DFT-r2SCAN gives RbPH2 in No. 15 an energy above hull of 0.0 meV/atom, a cohesive energy of 2.56 eV/atom and a density of 2.17 g/cm³.

r2SCAN+rVV10 predicts that K3HPo in Pm-3m has an energy above hull of 0.0 meV/atom, a cohesive energy of 2.32 eV/atom, a density of 3.50 g/cm³ and a formation energy with spin-orbit coupling of -0.766 eV/atom.

r2SCAN+rVV10 gives Cs2GeCl4 in No. 139 an energy above hull of 20 meV/atom, a cohesive energy of 3.34 eV/atom and a density of 3.43 g/cm³.

DFT-r2SCAN predicts that Cr4CeS8 in No. 166 has an energy above hull of 43 meV/atom, a cohesive energy of 4.43 eV/atom and a density of 3.82 g/cm³.

r2SCAN+rVV10 gives C10H22N4O10 in C2 an energy above hull of 71 meV/atom, a cohesive energy of 4.51 eV/atom and a density of 1.53 g/cm³.

r2SCAN+U+rVV10 gives CoAsO4 in No. 12 an energy above hull of 87 meV/atom and a density of 5.36 g/cm³.

r2SCAN+rVV10 predicts that C14H17NO3S in No. 4 has an energy above hull of 142 meV/atom, a cohesive energy of 4.80 eV/atom and a density of 1.46 g/cm³.

r2SCAN+rVV10 predicts that RbFrAt2 in No. 166 has an energy above hull of 32 meV/atom, a density of 5.26 g/cm³ and a formation energy with spin-orbit coupling of -1.400 eV/atom.